First-principles data

With r²SCAN, we obtain for orthorhombic intermetallic Ti2RhGa (Cmmm) a Ti-3d N(E_F) per eV per Ti atom of 0.88, a Rh-4d N(E_F) per eV per Rh atom of 0.37, a Ga-4s N(E_F) per eV per Ga atom of 0.016 and a Ga-4p N(E_F) per eV per Ga atom of 0.16.
Calculations on La3Si5 (P-62c) with r²SCAN yield a La-5d N(E_F) per eV per La atom of 0.49, a La-4f N(E_F) per eV per La atom of 0.067 and a Si-3p N(E_F) per eV per Si atom of 0.17.
With r²SCAN, we obtain for orthorhombic intermetallic TaMnIrPt (Pmmm) a Ta-5d N(E_F) per eV per Ta atom of 0.60, a Mn-3d N(E_F) per eV per Mn atom of 0.74, an Ir-5d N(E_F) per eV per Ir atom of 0.26 and a Pt-5d N(E_F) per eV per Pt atom of 0.16.
With r²SCAN, we obtain for orthorhombic intermetallic Sc14ZrNb (Amm2) a Sc-3d N(E_F) per eV per Sc atom of 0.69, a Zr-4d N(E_F) per eV per Zr atom of 1.48 and a Nb-4d N(E_F) per eV per Nb atom of 0.86.
Calculations on Y3IrPtIn3 (P-6) with r²SCAN yield an Y-4d N(E_F) per eV per Y atom of 0.59, an Ir-5d N(E_F) per eV per Ir atom of 0.33, a Pt-5d N(E_F) per eV per Pt atom of 0.19, an In-5s N(E_F) per eV per In atom of 0.040 and an In-5p N(E_F) per eV per In atom of 0.51.
Calculations on Y2Ni3Ga5 (Ibam) with r²SCAN yield an Y-4d N(E_F) per eV per Y atom of 0.56, a Ni-3d N(E_F) per eV per Ni atom of 0.50, a Ga-4s N(E_F) per eV per Ga atom of 0.028 and a Ga-4p N(E_F) per eV per Ga atom of 0.29.
Calculations on rhombohedral intermetallic Mg4IrPd2 (R-3m) with r²SCAN yield an Ir-5d N(E_F) per eV per Ir atom of 0.47 and a Pd-4d N(E_F) per eV per Pd atom of 0.093.
Calculations on tetragonal magnesium niobium oxide (MgNb5O8) (P4/m) with r²SCAN yield a Nb-4d N(E_F) per eV per Nb atom of 0.28 and an O-2p N(E_F) per eV per O atom of 0.035.
Calculations on trigonal intermetallic Nb2V4W3 (P-3m1) with r²SCAN yield a Nb-4d N(E_F) per eV per Nb atom of 0.96, a V-3d N(E_F) per eV per V atom of 1.33 and a W-5d N(E_F) per eV per W atom of 0.61.
With r²SCAN, we obtain for Y2Zn5Al3 (Ibam) an Y-4d N(E_F) per eV per Y atom of 0.75, a Zn-3d N(E_F) per eV per Zn atom of 0.012 and an Al-3p N(E_F) per eV per Al atom of 0.30.
Calculations on tetragonal lanthanum tin antimonide (La5SnSb4) (I4/m) with r²SCAN+rVV10 yield a La-5d N(E_F) per eV per La atom of 0.31, a La-4f N(E_F) per eV per La atom of 0.081, a Sn-5s N(E_F) per eV per Sn atom of 0.006, a Sn-5p N(E_F) per eV per Sn atom of 1.67, a Sb-5s N(E_F) per eV per Sb atom of 0.003 and a Sb-5p N(E_F) per eV per Sb atom of 0.27.
Calculations on Y2NiRu (Amm2) with r²SCAN yield an Y-4d N(E_F) per eV per Y atom of 0.33, a Ni-3d N(E_F) per eV per Ni atom of 0.43 and a Ru-4d N(E_F) per eV per Ru atom of 0.86.